Simulation summary

Within r2SCAN, scheelite-type hafnium silicate is found to have a highest LO frequency of the IR-active modes of 1025 1/cm. Within PBEsol, Pt5FeV2 (P-4m2) (remark: doubtful) is found to have a V/N of 14.0 Å³ per atom. Within SevenNet-l3i5 (machine-learned potential), MoWNbTa (F-43m) (ε = +2.25% along [001], all other strain components zero) is found to have a strain energy per atom of 7.600 meV per atom and a uniaxial normal stress (compression negative) of 6.157 GPa. BaMg2P2 (P-3m1) was studied in a model fitted to full electron-phonon transport (PBEsol, on bands fitted to HSE06's, with spin-orbit coupling), where its p-type PF_max (averaged over directions, model fitted to full electron-phonon matrix elements) equals 10 μW/(cm K²).